DFT-r2SCAN predicts that K3PS4 (No. 62) has a net moment of 0.00 μB/formula unit.
DFT-PBEsol predicts that Bi4MnHfCa2 (No. 115) (remark: another spin order may be lower) has a net magnetic moment per formula unit of 2.87 μB.